DFT results

Si0.96875Ge0.03125/Si on Ge(110) / HSE06 + spin-orbit coupling / CBM of the second layer relative to the first layer -0.00837 eV / VBM of the first layer relative to the second layer 0.0447 eV / computed E_g(first layer) 0.809 eV / computed E_g(second layer) 0.845 eV
InxGa1−xAs (x = 0.5)/Al0.25Ga0.75As0.625Sb0.375 heterostructure, strained to In0.25Al0.75As (001) / HSE06 + spin-orbit coupling / CBM of the second layer relative to the first layer 0.611 eV / VBM of the first layer relative to the second layer -0.213 eV / computed E_g(first layer) 0.727 eV / computed E_g(second layer) 1.12 eV
In0.4375Al0.5625As0.0625P0.4375Sb0.5/In0.125Ga0.875P0.625Sb0.375 on InP(001) / HSE06 + spin-orbit coupling / CBM of the second layer relative to the first layer -0.294 eV / VBM of the first layer relative to the second layer -0.184 eV / computed E_g(first layer) 1.459 eV / computed E_g(second layer) 0.981 eV
β-Ga2O3/β-Al0.75Ga1.25O3 on β-Al0.75Ga1.25O3(−201) / a dielectric-dependent hybrid + spin-orbit coupling / CBM of the second layer relative to the first layer 0.597 eV / computed E_g(first layer) 5.210 eV / computed E_g(second layer) 5.946 eV